Calculated properties

formula  space group  system  functional  remark  result
ZrNi2Si2  No. 139  constrained to the TaNi2Si2 lattice  r²SCAN  without LO-TO splitting  highest zone-center phonon 530 cm⁻¹
C12H16N4Na  C2/c  -  r2SCAN+rVV10  -  electrons per atom (filled shells, C 2p) 2.5; band centre from the valence band top (filled shells, C 2p) -6.85 eV; electrons per atom (filled shells, N 2p) 3.6; band centre from the valence band top (filled shells, N 2p) -6.03 eV; electrons per atom (filled shells, H 1s) 0.6; band centre from the valence band top (filled shells, H 1s) -7.78 eV